First-principles data

| Compound | Space group | System | Method | Result |
|---|---|---|---|---|
| P-6m2 TaN(10-11) on P2/c YTaO4(010) | - | - | r2SCAN+rVV10 | shortest nearest-neighbour distance across the interface 2.01 Å; interfacial dipole shift 0.76 eV |
| szomolnokite (FeSO4·H2O) | C2/c | - | r2SCAN+U | conduction-band density-of-states effective mass 20 m0; N_c at 300 K 2.3e+21 cm^-3; energy of the next same-spin conduction band above the lowest conduction band 0.00 eV; valence-band density-of-states effective mass 42 m0; valence band effective density of states N_v at 300 K 6.9e+21 cm^-3; splitting between the top valence band and the next same-spin band 0.00 eV |
| PbSe(111) [Fm-3m] with a Cu2CdGeS4(010) [Pmn21] overlayer | - | - | r2SCAN+rVV10 | W_sep 0.26 J/m²; shortest nearest-neighbour distance across the interface 3.07 Å; interfacial dipole shift 0.23 eV |
| GaS | R-3m | P on S's site, in the growth that favours it most | r2SCAN+rVV10 with HSE06 band edges | formation energy at the VBM for charge state 0 1.63 eV; formation energy at the VBM for charge state -1 2.02 eV |
| GaAs/Al0.4375In0.5625P interface grown on GaAs(110) | - | - | HSE06+SOC | valence-band offset (GaAs minus Al0.4375In0.5625P) 0.669 eV; calculated energy gap of GaAs 1.304 eV; calculated energy gap of Al0.4375In0.5625P 2.103 eV |
| Al2B6N5P3 | P3m1, trigonal | - | DFT (PBEsol) | polycrystalline shear modulus in the Voigt-Reuss-Hill approximation 137.6 GPa; Hill-averaged Young's modulus 339.0 GPa; stiffness matrix element C11 385.2 GPa; stiffness matrix element C12 130.0 GPa; stiffness matrix element C13 74.49 GPa; stiffness matrix element C33 582.2 GPa |
| Ca2GeSiN4 | I-4, tetragonal | - | r2SCAN meta-GGA | maximum e_33 over all directions 1.59 C m⁻²; largest longitudinal piezoelectric charge coefficient 18.8 pC/N; max. piezo charge constant d (shear mode) 87.3 pC/N; magnitude of the hydrostatic piezoelectric strain constant 0.0 pC/N; highest longitudinal piezoelectric coefficient g 103 mV m/N; maximum thickness-mode electromechanical coupling coefficient k_t² 7.4 % |
| C4H5N2O3P | P21/c | - | r2SCAN+rVV10 shifted to the HSE06 gap | principal refractive index at 589 nm (axis inclined 17° to c) 1.51; refractive index at 589 nm for light polarized along b 1.77; refractive index at 589 nm for light polarized at 17° to a 1.83 |